First-principles data

r2SCAN+U run on triclinic Ac₄Co₃FeO₁₂ (space group P1̄) finished: Js = 0.43 T
DFT (r2SCAN) run on orthorhombic Hf₂Co₃Cu₄ (space group Fmmm) finished: Js = 0.35 T, Fermi-level spin polarization = -5 %